{"compound": "Mg₂Ni₆BH", "space_group": "P6₃mc", "method": "r2SCAN", "magnetic moment per formula unit [μB]": 0.00}
{"compound": "PdNiCu₂", "space_group": "R3̄m", "method": "PBEsol+SOC", "magnetic moment per formula unit [μB]": 0.05}
{"compound": "FeAl", "space_group": "Pm-3m", "method": "PBE", "remark": "other calculations of this phase find no net moment", "magnetic moment per formula unit [μB]": 0.78}
{"compound": "Zr₃V₃C₅N", "space_group": "P4/mmm", "method": "mTASK", "remark": "another spin order may be lower", "magnetic moment per formula unit [μB]": 3.03}
{"compound": "MnFeAl", "space_group": "P4/nmm", "method": "HSE06", "remark": "other calculations of this phase find no net moment", "magnetic moment per formula unit [μB]": 6.71}
{"compound": "Ca₆Cd₂As₂S₅", "space_group": "Cmmm", "method": "r2SCAN", "magnetic moment per formula unit [μB]": 0.00}
{"compound": "Zr3RuO", "space_group": "Pnma", "method": "r2SCAN", "magnetic moment per formula unit [μB]": 0.00}
{"compound": "CrFe₆Ge₆", "space_group": "P6/mmm", "method": "r2SCAN", "remark": "another spin order may be lower", "magnetic moment per formula unit [μB]": 16.62}
{"compound": "Cs₂Hg₂ZnSiSe₆", "space_group": "C2/c", "method": "r2SCAN", "magnetic moment per formula unit [μB]": 0.00}
{"compound": "SrBaMn2O5", "space_group": "Pmmm", "method": "PBE", "remark": "another spin order may be lower", "magnetic moment per formula unit [μB]": 7.05}
{"compound": "Gd₃ScO₆", "space_group": "Cmc2₁", "method": "r2SCAN", "magnetic moment per formula unit [μB]": 0.00}
{"compound": "FeCl₂ (iron dichloride)", "space_group": "R3̄m", "method": "rev-vdW-DF2", "remark": "other calculations of this phase find no net moment", "magnetic moment per formula unit [μB]": 4.00}
{"compound": "MnCoS", "space_group": "P4̄3m", "method": "BLYP", "remark": "another spin order may be lower", "magnetic moment per formula unit [μB]": 3.50}
{"compound": "Co3F10", "space_group": "P21", "method": "r2SCAN+U", "magnetic moment per formula unit [μB]": 0.00}
{"compound": "Ti₂SnO₆", "space_group": "P4₂/mnm", "method": "r2SCAN", "magnetic moment per formula unit [μB]": 0.00}
{"compound": "Zn₂Ge₃O₈", "space_group": "P4₃32", "method": "r2SCAN", "magnetic moment per formula unit [μB]": 0.00}
{"compound": "Nb₃MoCrSiB₂", "space_group": "Fmm2", "method": "r2SCAN", "magnetic moment per formula unit [μB]": 0.00}
{"compound": "CaZnSb₂", "space_group": "P4/nmm", "method": "PBEsol", "magnetic moment per formula unit [μB]": 0.00}
{"compound": "BaFe₁₂O₁₉ (BaM)", "space_group": "P6₃/mmc", "method": "HSE06", "magnetic moment per formula unit [μB]": 20.00}
{"compound": "KNbS₂", "space_group": "P6₃/mmc", "method": "r2SCAN", "magnetic moment per formula unit [μB]": 0.00}
{"compound": "Cs₂BiInBr₆", "space_group": "I4/m", "method": "r2SCAN", "magnetic moment per formula unit [μB]": 0.00}
{"compound": "LiMgGa₄", "space_group": "P3̄m1", "method": "r2SCAN", "magnetic moment per formula unit [μB]": 0.00}
{"compound": "Fe₄CoAl₅", "space_group": "P4/mmm", "method": "r2SCAN", "magnetic moment per formula unit [μB]": 0.00}
{"compound": "MnCu₆Zn₅", "space_group": "Immm", "method": "r2SCAN", "magnetic moment per formula unit [μB]": 4.28}